Calculated properties

| crystal | space group | case | functional | remark | result |
|---|---|---|---|---|---|
| BaPd4Si4 | I4/m | - | DFT (r2SCAN) | - | bulk modulus K 115 GPa |
| tetragonal ZnGa<sub>2</sub>S<sub>4</sub> (zinc gallium sulfide) | P-42m | - | DFT (r2SCAN) | - | valence-band separation E<sub>v1</sub> − E<sub>v2</sub> 0.00 eV |
| trigonal BaCoAtO<sub>6</sub> | P312 | - | r²SCAN+U | - | average Bader charge of Ba 1.71 e; average Bader charge of Co 1.55 e; average Bader charge of At 3.23 e; average Bader charge of O -1.08 e |
| tetragonal ScRu<sub>2</sub>Ga | P4/mmm | - | DFT (r2SCAN) | - | Ru quadrupolar coupling magnitude 6.95 MHz; highest-frequency Ru NQR line 2.08 MHz; EFG V<sub>zz</sub> (Ga) -2.64 ×10²¹ V/m²; Ga quadrupolar asymmetry parameter η<sub>Q</sub> 0.00; Ga quadrupolar coupling magnitude 10.9 MHz; highest-frequency Ga NQR line 5.46 MHz |
| hexagonal La<sub>10</sub>In<sub>3</sub>Sn<sub>3</sub> | P-62m | - | DFT (r2SCAN) | - | density of states at the Fermi level with spin-orbit coupling 0.69 per eV per atom |
| trigonal LiDyTe<sub>2</sub> | P-3m1 | - | hybrid DFT (HSE06) | 4f levels left out | calculated band gap 1.5 eV |
| monoclinic Y<sub>4</sub>AgTe<sub>2</sub>Se | P2/m | - | r²SCAN+rVV10 | metallic, and in good metals electrons carry most of the heat | B/G 2.17; longitudinal acoustic velocity 4.20 km/s; S-wave velocity V<sub>S</sub> 2.25 km/s; average speed of sound 2.51 km/s; θ<sub>Debye</sub> 249 K; κ<sub>L</sub>,min 0.54 W/(m·K) |
| LaNi2Ge2 | I4/mmm | - | DFT (r2SCAN) | - | DOS at E<sub>F</sub> 0.79 per eV per atom |
| La3Ag4Zn2 | C2/m | - | DFT (r2SCAN) | - | rigidity modulus 18.5 GPa; Young's modulus (Y) 50.2 GPa; Poisson's ratio 0.36; density 7.54 g/cc; bulk modulus −V(∂P/∂V) 52.0 GPa; universal anisotropy index A^U 0.54 |
| orthorhombic Ca<sub>7</sub>TiN<sub>6</sub> | Ibam | - | DFT (r2SCAN) | - | E<sub>hull</sub> 27 meV/atom; cohesion energy 4.61 eV atom⁻¹; density 2.99 g/cc |
| monoclinic hafnium(IV) oxide | - | vacancy-mediated scandium diffusion on the hafnium sublattice, charge state -5 | DFT (r2SCAN) | The guest and the vacancy have formal charges of one sign, so they may repel, and be kept together only by the definition; this method missed its lab check | migration barrier along [0 0 1] 2.37 eV |
| tetragonal La<sub>2</sub>PtIn<sub>8</sub> | P4/mmm | - | DFT (r2SCAN) | - | bulk modulus K 65 GPa |
| cubic V<sub>6</sub>SnSb | Pm-3 | - | DFT (r2SCAN) | - | ρ(300 K) 100 μΩ-cm |
| cubic BaScMg<sub>4</sub> | F-43m | - | DFT (r2SCAN) | - | barium 5p occupation number per atom 6.0; band center ε_5p − E<sub>F</sub> of occupied Ba states -13.70 eV; scandium 3d occupation number per atom 1.9; band center ε_3d − E<sub>F</sub> of occupied Sc states -0.67 eV |
| cubic PtPdAl<sub>2</sub> | Fm-3m | - | r²SCAN-L | - | density of states within about 0.2 eV of the Fermi energy 0.323 states/eV per atom; ⟨v<sub>F</sub>⟩ 9.933 10⁵ m/s |
| Li7CoN4 | P42/nmc | - | DFT (r2SCAN) | - | E<sub>hull</sub> 0.0 meV/atom; cohesion energy 3.34 eV atom⁻¹; density 2.56 g/cc |